According to r2SCAN, orthorhombic Mg3PdSn [Pmma] (remark: metallic, and in good metals electrons carry most of the heat) has a B/G ratio of 2.38, a compressional wave velocity of 4.34 km/s, a shear sound velocity of 2.25 km/s, a mean sound velocity v_m of 2.52 km/s, a Debye temperature of 274 K and a minimum lattice thermal conductivity of 0.65 W m⁻¹ K⁻¹.
According to r2SCAN, VPd4Cu [Pmmm] (remark: metallic, and in good metals electrons carry most of the heat) has a B/G ratio of 2.90, a compressional wave velocity of 4.95 km/s, a shear sound velocity of 2.41 km/s, a mean sound velocity v_m of 2.70 km/s, a Debye temperature of 333 K and a minimum lattice thermal conductivity of 0.93 W m⁻¹ K⁻¹.
According to r2SCAN, monoclinic bismuth(III) sulfate (Bi2(SO4)3) [C2/c] has a B/G ratio of 1.42, a compressional wave velocity of 4.02 km/s, a shear sound velocity of 2.43 km/s, a mean sound velocity v_m of 2.68 km/s, a Debye temperature of 329 K and a minimum lattice thermal conductivity of 0.84 W m⁻¹ K⁻¹.
According to r2SCAN+rVV10, trigonal Cs3Bi2Br6Cl3 [P-3m1] has a B/G ratio of 1.94, a compressional wave velocity of 2.52 km/s, a shear sound velocity of 1.39 km/s, a mean sound velocity v_m of 1.55 km/s, a Debye temperature of 140 K and a minimum lattice thermal conductivity of 0.27 W m⁻¹ K⁻¹.
At the r2SCAN level, Y11In6Si4 [I4/mmm] (remark: metallic, and in good metals electrons carry most of the heat) shows a B/G ratio of 1.57, a compressional wave velocity of 4.85 km/s, a shear sound velocity of 2.85 km/s, a mean sound velocity v_m of 3.16 km/s, a Debye temperature of 319 K and a minimum lattice thermal conductivity of 0.68 W m⁻¹ K⁻¹.
At the r2SCAN level, rhombohedral Mg3Rh3Sn [R-3m] (remark: metallic, and in good metals electrons carry most of the heat) shows a B/G ratio of 1.75, a compressional wave velocity of 5.49 km/s, a shear sound velocity of 3.13 km/s, a mean sound velocity v_m of 3.48 km/s, a Debye temperature of 402 K and a minimum lattice thermal conductivity of 0.99 W m⁻¹ K⁻¹.
According to r2SCAN, monoclinic LaYPd [P2_1/c] (remark: metallic, and in good metals electrons carry most of the heat) has a B/G ratio of 3.23, a compressional wave velocity of 3.28 km/s, a shear sound velocity of 1.54 km/s, a mean sound velocity v_m of 1.73 km/s, a Debye temperature of 168 K and a minimum lattice thermal conductivity of 0.38 W m⁻¹ K⁻¹.
According to r2SCAN, tetragonal SrLaCuO4 [I4mm] has a B/G ratio of 1.86, a compressional wave velocity of 6.28 km/s, a shear sound velocity of 3.51 km/s, a mean sound velocity v_m of 3.91 km/s, a Debye temperature of 494 K and a minimum lattice thermal conductivity of 1.3 W m⁻¹ K⁻¹.
According to r2SCAN, trigonal VMoAl [P3m1] (remark: metallic, and in good metals electrons carry most of the heat) has a B/G ratio of 2.14, a compressional wave velocity of 6.88 km/s, a shear sound velocity of 3.69 km/s, a mean sound velocity v_m of 4.12 km/s, a Debye temperature of 502 K and a minimum lattice thermal conductivity of 1.3 W m⁻¹ K⁻¹.
At the r2SCAN level, cubic HfFeRhGa [F-43m] (remark: metallic, and in good metals electrons carry most of the heat) shows a B/G ratio of 1.80, a compressional wave velocity of 5.09 km/s, a shear sound velocity of 2.88 km/s, a mean sound velocity v_m of 3.20 km/s, a Debye temperature of 391 K and a minimum lattice thermal conductivity of 1.0 W m⁻¹ K⁻¹.
According to r2SCAN, monoclinic La4Rh2Pd5 [P2/m] (remark: metallic, and in good metals electrons carry most of the heat) has a B/G ratio of 4.24, a compressional wave velocity of 3.77 km/s, a shear sound velocity of 1.60 km/s, a mean sound velocity v_m of 1.80 km/s, a Debye temperature of 192 K and a minimum lattice thermal conductivity of 0.49 W m⁻¹ K⁻¹.
At the r2SCAN level, YSc3Ni2 [Pmc21] (remark: metallic, and in good metals electrons carry most of the heat) shows a B/G ratio of 2.73, a compressional wave velocity of 4.89 km/s, a shear sound velocity of 2.42 km/s, a mean sound velocity v_m of 2.72 km/s, a Debye temperature of 296 K and a minimum lattice thermal conductivity of 0.72 W m⁻¹ K⁻¹.
According to r2SCAN, Al2W3O12 [Pbcn] has a B/G ratio of 1.29, a compressional wave velocity of 4.67 km/s, a shear sound velocity of 2.89 km/s, a mean sound velocity v_m of 3.18 km/s, a Debye temperature of 381 K and a minimum lattice thermal conductivity of 0.94 W m⁻¹ K⁻¹.
At the r2SCAN level, brown phase BaNd2CuO5 shows a B/G ratio of 2.04, a compressional wave velocity of 5.56 km/s, a shear sound velocity of 3.03 km/s, a mean sound velocity v_m of 3.38 km/s, a Debye temperature of 411 K and a minimum lattice thermal conductivity of 1.1 W m⁻¹ K⁻¹.
According to r2SCAN, trigonal Y2Pt12Si7 [P-3] (remark: metallic, and in good metals electrons carry most of the heat) has a B/G ratio of 3.26, a compressional wave velocity of 4.54 km/s, a shear sound velocity of 2.12 km/s, a mean sound velocity v_m of 2.38 km/s, a Debye temperature of 283 K and a minimum lattice thermal conductivity of 0.77 W m⁻¹ K⁻¹.
According to r2SCAN, tetragonal Ta4NiAl [P4/mcc] (remark: metallic, and in good metals electrons carry most of the heat) has a B/G ratio of 1.74, a compressional wave velocity of 5.13 km/s, a shear sound velocity of 2.93 km/s, a mean sound velocity v_m of 3.25 km/s, a Debye temperature of 382 K and a minimum lattice thermal conductivity of 0.95 W m⁻¹ K⁻¹.
At the r2SCAN level, Mg3NpN4 [I4/mmm] shows a B/G ratio of 1.50, a compressional wave velocity of 6.74 km/s, a shear sound velocity of 4.01 km/s, a mean sound velocity v_m of 4.44 km/s, a Debye temperature of 590 K and a minimum lattice thermal conductivity of 1.6 W m⁻¹ K⁻¹.
At the r2SCAN+rVV10 level, cubic Sr6In2ON [Fm-3m] shows a B/G ratio of 1.32, a compressional wave velocity of 4.34 km/s, a shear sound velocity of 2.67 km/s, a mean sound velocity v_m of 2.94 km/s, a Debye temperature of 287 K and a minimum lattice thermal conductivity of 0.58 W m⁻¹ K⁻¹.
At the r2SCAN+rVV10 level, monoclinic ScNbS4 [C2/m] shows a B/G ratio of 1.43, a compressional wave velocity of 4.61 km/s, a shear sound velocity of 2.78 km/s, a mean sound velocity v_m of 3.07 km/s, a Debye temperature of 331 K and a minimum lattice thermal conductivity of 0.74 W m⁻¹ K⁻¹.
According to r2SCAN+rVV10, trigonal Ca3Ag2Zn2Sb4 [P-3m1] (remark: metallic, and in good metals electrons carry most of the heat) has a B/G ratio of 2.03, a compressional wave velocity of 3.91 km/s, a shear sound velocity of 2.13 km/s, a mean sound velocity v_m of 2.38 km/s, a Debye temperature of 241 K and a minimum lattice thermal conductivity of 0.53 W m⁻¹ K⁻¹.
At the r2SCAN level, MgAg4In [C2/m] (remark: metallic, and in good metals electrons carry most of the heat) shows a B/G ratio of 4.64, a compressional wave velocity of 3.58 km/s, a shear sound velocity of 1.47 km/s, a mean sound velocity v_m of 1.66 km/s, a Debye temperature of 188 K and a minimum lattice thermal conductivity of 0.52 W m⁻¹ K⁻¹.
According to r2SCAN+rVV10, monoclinic hafnium trisulfide (HfS3) [P2_1/m] has a B/G ratio of 1.58, a compressional wave velocity of 3.85 km/s, a shear sound velocity of 2.26 km/s, a mean sound velocity v_m of 2.50 km/s, a Debye temperature of 272 K and a minimum lattice thermal conductivity of 0.62 W m⁻¹ K⁻¹.
At the r2SCAN level, tetragonal Sr4Zn [I4/m] (remark: metallic, and in good metals electrons carry most of the heat) shows a B/G ratio of 2.40, a compressional wave velocity of 2.73 km/s, a shear sound velocity of 1.41 km/s, a mean sound velocity v_m of 1.58 km/s, a Debye temperature of 133 K and a minimum lattice thermal conductivity of 0.25 W m⁻¹ K⁻¹.
At the r2SCAN level, orthorhombic V2MnB2 [Immm] (remark: metallic, and in good metals electrons carry most of the heat) shows a B/G ratio of 1.16, a compressional wave velocity of 8.70 km/s, a shear sound velocity of 5.51 km/s, a mean sound velocity v_m of 6.06 km/s, a Debye temperature of 850 K and a minimum lattice thermal conductivity of 2.4 W m⁻¹ K⁻¹.